DFT results

MgFeRhPt in F-43m by r2SCAN → V/N 14.3 Å^3/atom
tetragonal RhPt3 in P4/mmm by r2SCAN → V/N 15.0 Å^3/atom
hexagonal TaV5 in P63/mmc by r2SCAN → E_f 0.00 eV per atom
cubic Co7Au in Fm-3m by PBEsol+SOC → total magnetic moment per atom 1.45 Bohr magnetons per atom
GaCrTaO6 in P42nm by r2SCAN → calculated E_gap 0.22 eV
hexagonal TmIrSn in P-62m by r2SCAN → resistivity at 300 K with current parallel to a 72 μΩ·cm, ρc(300 K) 27 μΩ·cm
monoclinic SrYBi3Nb2O11Te in P21, gap: HSE06, wavelength: 248, period: 100, width: 30, height: 150 by Meep, on r²SCAN with the gap of HSE06 → WGP extinction ratio at 248 nm 45.9 dB, WGP transmittance at 248 nm 42 %
tetragonal Sc3Co2Al in P4/mmm by r2SCAN → plasma energy 3.40 eV, vF,rms 4.46 ×10⁵ m/s, product of resistivity and mean free path 20.2 ×10⁻¹⁶ Ω m², plasma frequency along the direction where it is lowest 0.68 eV, plasma frequency along the direction where it is highest 4.14 eV, resistivity–mean free path product along the best axis 13.8 ×10⁻¹⁶ Ω m²